compound; symmetry; system; functional; remark; result
BiCs5Mo4O16; C2/c; F(O) defect, 8f site at (0.2, 0.44, 0.49), most favorable growth conditions for the defect; r2SCAN with HSE06 band edges; -; "formation energy with Fermi level at valence band top (charge +1) -2.24 eV; formation energy with Fermi level at valence band top (charge 0) 1.32 eV; formation energy with Fermi level at valence band top (charge -1) 5.67 eV"
Er2HfS5; Pnma; Co(Hf) defect, in the growth regime where the defect forms most readily; r2SCAN with HSE06 band edges; -; "formation energy with Fermi level at valence band top (charge +1) 1.83 eV; formation energy with Fermi level at valence band top (charge 0) 1.71 eV; formation energy with Fermi level at valence band top (charge -1) 2.53 eV; formation energy with Fermi level at valence band top (charge -2) 4.06 eV"
AlNO2Zn2; Cmc2_1; V(O) defect, in equilibrium with the host's decomposition products; r2SCAN with HSE06 band edges; further charges may be stable; "formation energy with Fermi level at valence band top (charge +2) -1.43 eV; formation energy with Fermi level at valence band top (charge +1) 0.14 eV; formation energy with Fermi level at valence band top (charge 0) 1.63 eV"
YAG (Al5O12Y3); Ia-3d; Ti(Y) defect, in the growth regime where the defect forms most readily; r2SCAN with HSE06 band edges; -; "formation energy with Fermi level at valence band top (charge +1) -2.26 eV; formation energy with Fermi level at valence band top (charge -1) 6.02 eV"
BaO10Sc2Si3; P2_1/m; Zr(Sc) defect, in the growth regime where the defect forms most readily; r2SCAN with HSE06 band edges; -; "formation energy with Fermi level at valence band top (charge +1) -3.94 eV; formation energy with Fermi level at valence band top (charge 0) 1.49 eV; formation energy with Fermi level at valence band top (charge -1) 7.68 eV"
Cd4SeS3; Pmn21; Se vacancy, in the growth that favours it most; r2SCAN+rVV10 with HSE06 band edges; further charges may be stable; "formation energy with Fermi level at valence band top (charge +2) -0.78 eV; formation energy with Fermi level at valence band top (charge +1) 0.79 eV; formation energy with Fermi level at valence band top (charge 0) 1.43 eV"
BaY2Te4; Pnma; I on Te's site, site 4c at 0.37 0.25 0.53, in the growth that favours it most; r2SCAN+rVV10 with HSE06 band edges; -; "formation energy with Fermi level at valence band top (charge +1) -0.94 eV; formation energy with Fermi level at valence band top (charge 0) 0.44 eV"
pyrochlore O7Ti2Tm2; -; V(Ti) defect, in the growth regime where the defect forms most readily; r2SCAN with HSE06 band edges; -; "formation energy with Fermi level at valence band top (charge +1) 3.60 eV; formation energy with Fermi level at valence band top (charge 0) 5.18 eV; formation energy with Fermi level at valence band top (charge -1) 6.93 eV; formation energy with Fermi level at valence band top (charge -2) 9.10 eV; formation energy with Fermi level at valence band top (charge -4) 12.02 eV"
CdHg2Se3; Cc; V(Hg) defect, Wyckoff position 4a at (0.0, 0.08, 0.0), chemical potentials most favourable to the defect; r2SCAN+rVV10 with HSE06 band edges; further charges may be stable; "formation energy with Fermi level at valence band top (charge +2) 1.25 eV; formation energy with Fermi level at valence band top (charge 0) 1.53 eV; formation energy with Fermi level at valence band top (charge -2) 2.06 eV"
tetragonal O2Zr; -; Be(Zr) defect, in the growth regime where the defect forms most readily; r2SCAN with HSE06 band edges; further charges may be stable; "formation energy with Fermi level at valence band top (charge 0) 4.46 eV; formation energy with Fermi level at valence band top (charge -1) 6.58 eV; formation energy with Fermi level at valence band top (charge -2) 7.54 eV"
As3GeInZn; Cm; C(As) defect, Wyckoff position 2a at (0.51, 0, 0.23), chemical potentials most favourable to the defect; r2SCAN+rVV10 with HSE06 band edges; -; "formation energy with Fermi level at valence band top (charge 0) 2.42 eV; formation energy with Fermi level at valence band top (charge -1) 2.46 eV"
MgZn7O8; Cm; Li on Mg's site, in the growth that favours it most; r2SCAN with HSE06 band edges; further charges may be stable; "formation energy with Fermi level at valence band top (charge +1) 2.07 eV; formation energy with Fermi level at valence band top (charge 0) 1.51 eV; formation energy with Fermi level at valence band top (charge -1) 2.08 eV"
2H-S2W; -; C(S) defect, in the growth regime where the defect forms most readily; r2SCAN+rVV10 with HSE06 band edges; further charges may be stable; "formation energy with Fermi level at valence band top (charge 0) 2.63 eV; formation energy with Fermi level at valence band top (charge -1) 3.29 eV; formation energy with Fermi level at valence band top (charge -2) 5.36 eV"
Ga3N3OZn; P1; O(N) defect, lattice site 1a (0.15 0.33 0.44), host decomposition products as atomic reservoirs; r2SCAN with HSE06 band edges; -; "formation energy with Fermi level at valence band top (charge +1) -1.84 eV; formation energy with Fermi level at valence band top (charge 0) 0.74 eV"
AgGaTe3Zn; Cm; V(Zn) defect, in the growth regime where the defect forms most readily; r2SCAN+rVV10 with HSE06 band edges; further charges may be stable; "formation energy with Fermi level at valence band top (charge -1) 0.85 eV; formation energy with Fermi level at valence band top (charge -2) 1.15 eV"
zinc-blende AsGa; -; Mn(i) defect, in the growth regime where the defect forms most readily; r2SCAN with HSE06 band edges; further charges may be stable; formation energy with Fermi level at valence band top (charge +1) 1.61 eV
Zr3TiO8; I-42m; Zr on Ti's site, in the growth that favours it most; r2SCAN with HSE06 band edges; -; "formation energy with Fermi level at valence band top (charge +2) -1.46 eV; formation energy with Fermi level at valence band top (charge 0) 0.20 eV"
Bi2Se2S; R3m; interstitial S, in the growth that favours it most; r2SCAN+rVV10 with HSE06 band edges; -; "formation energy with Fermi level at valence band top (charge +3) 0.35 eV; formation energy with Fermi level at valence band top (charge +1) 1.02 eV; formation energy with Fermi level at valence band top (charge 0) 1.12 eV"
Ta3N5; Cmcm; Ni on Ta's site, site 8f at 0 0.13 0.56, in equilibrium with the phases into which the crystal would decompose; r2SCAN with HSE06 band edges; further charges may be stable; "formation energy with Fermi level at valence band top (charge 0) 6.31 eV; formation energy with Fermi level at valence band top (charge -1) 6.32 eV; formation energy with Fermi level at valence band top (charge -2) 7.45 eV; formation energy with Fermi level at valence band top (charge -3) 8.83 eV; formation energy with Fermi level at valence band top (charge -4) 11.69 eV"
ordered CdTe0.75S0.25; Pmn2_1; Te(i) defect, in the growth regime where the defect forms most readily; r2SCAN+rVV10 with HSE06 band edges; -; "formation energy with Fermi level at valence band top (charge +2) 0.95 eV; formation energy with Fermi level at valence band top (charge +1) 1.08 eV"
Mo2O8Zr; C2/m; Mo(i) defect, in the growth regime where the defect forms most readily; r2SCAN+rVV10 with HSE06 band edges; further charges may be stable; "formation energy with Fermi level at valence band top (charge +6) -10.65 eV; formation energy with Fermi level at valence band top (charge +5) -9.27 eV; formation energy with Fermi level at valence band top (charge +4) -7.28 eV; formation energy with Fermi level at valence band top (charge +3) -4.66 eV; formation energy with Fermi level at valence band top (charge +2) -1.77 eV"
wurtsalt ZnZrN2; P3m1; C on N's site, site 1c at 2/3 1/3 0.19, in equilibrium with the phases into which the crystal would decompose; r2SCAN with HSE06 band edges; further charges may be stable; "formation energy with Fermi level at valence band top (charge 0) 2.85 eV; formation energy with Fermi level at valence band top (charge -1) 3.55 eV"
cuspidine-type Ga2O9Pr4; -; Er(Pr) defect, Wyck. 4e, frac. coords 0.47 0.59 0.19, defect's lowest-energy growth limit; r2SCAN with HSE06 band edges; -; "formation energy with Fermi level at valence band top (charge +2) 0.41 eV; formation energy with Fermi level at valence band top (charge +1) -0.55 eV; formation energy with Fermi level at valence band top (charge 0) 0.36 eV"
Al6Ge5; R-3c; In(Ge) defect, 12c site at fractional coordinates (0, 0, 0.14), growth optimized for forming this defect; r2SCAN with HSE06 band edges; -; "formation energy with Fermi level at valence band top (charge 0) 1.32 eV; formation energy with Fermi level at valence band top (charge -1) 1.33 eV"